Simulation summary

DFT (r2SCAN) gives ordered Hf0.25Zr0.75N (space group P3m1) a magnetization M of 0.0 Bohr magnetons per atom.

r2SCAN + SOC predicts that LaCuS2 (space group P2_1/c) has an undoped electrical conductivity over relaxation time along the best-conducting direction at 900 K of 0.00053 ×10¹⁸ per Ω m s, an undoped electrical conductivity over relaxation time along the second principal axis at 900 K of 0.00046 ×10¹⁸ per Ω m s and a σ/τ (no doping, third principal direction, T = 900 K) of 0.00025 ×10¹⁸ per Ω m s.

DFT (r2SCAN) gives LaNiAl5 (space group P4/mmm) an Im ε_inter at ħω = 3 eV of 18 and an Im ε_inter at ħω = 5 eV of 6.8.

r2SCAN+U predicts that LiMn(CO3)2 (space group P-1) (at 300 K) has a lattice thermal conductivity κ_L of an individual 100 nm crystallite along the a axis of 6.5 W/(m·K), a κ_L along b in a single 100 nm grain of 4.5 W/(m·K) and a κ_L ∥ c (within one 100 nm grain) of 3.4 W/(m·K).

DFT (r2SCAN) gives RhSn2 (space group I4/mcm) a worst-axis resistivity scaling figure of merit ρ_0 × λ of 19.5 ×10⁻¹⁶ Ω m².

DFT (r2SCAN) gives Ho3Cu4Si4 (space group Immm) a principal EFG component V_zz at the Cu site of -2.05 ×10²¹ V/m², a Cu quadrupolar asymmetry parameter η_Q of 0.64, an absolute value of the nuclear quadrupole coupling constant of copper of 10.9 MHz and a highest zero-field quadrupole resonance frequency of the Cu nuclei of 5.82 MHz.

r2SCAN+rVV10 predicts that FeC6O2N6H8 (space group C2/m) has an energy above the hull (EAH) of 306 meV/atom, a crystal binding energy relative to isolated atoms of 4.66 eV per atom and a ρ of 1.73 g/cm³.

DD-RSH-CAM gives a V_Zn center in ZnGeAsP (space group Cc) a (+2/0) CTL above the VBM of 0.21 eV, a (+2/0) CTL below the CBM of 1.47 eV, a (0/-2) CTL above the VBM of 0.29 eV and a (0/-2) CTL below the CBM of 1.39 eV.

DFT (r2SCAN) predicts that CaAgVO4 (space group Pnma) has a clamped-ion dielectric permittivity ε(∞) of 4.09, an ε_0 − ε_∞ of 7.48, an index of refraction (n) of 2.02, a birefringence of 0.175, a sub-gap reflectivity R of 0.114 and an electronic polarizability α_e of 11.7 Å³ per formula unit.

r2SCAN+rVV10 gives La3AlTiSe7 (space group P6_3) a rigidity modulus of 26.5 GPa, an E of 68.0 GPa, a ν of 0.28, a ρ of 5.63 g/cm³, a K of 51.9 GPa and a universal anisotropy factor A_U of 0.32.

DFT (r2SCAN) gives Mg2InAl (space group I4/mmm) a Mg–Al nearest-neighbor distance of 3.08 Å and a Mg–In nearest-neighbor distance of 3.08 Å.

DFT (r2SCAN) predicts that CaZnOSe (space group P6_3mc) has a r2SCAN E_g w/o SOC of 2.73 eV.

SCAN+rVV10 predicts that SnSi6C (space group P-42m) ((001) in-plane biaxial strain of +2.4%) has a total energy per atom referenced to zero strain of 11.86 meV/atom and an avg. in-plane stress (+ = tension) of 3.966 GPa.

DFT (r2SCAN) gives an isolated As impurity in orthorhombic platinum silicide (remark: it replaces Si; with a chemical potential of -0.44 eV for the replaced atom) a solution energy relative to the elemental solute of 0.85 eV.

HSE12s gives Ag3VS3Te (space group R3m) a computed min. direct gap of 1.993 eV.

r2SCAN+rVV10 with HSE06 band edges gives a H_i center in chalcopyrite GaSb0.5As0.5 (under the most favorable growth conditions for the defect) a formation energy for E_F in the middle of the band gap of 2.05 eV.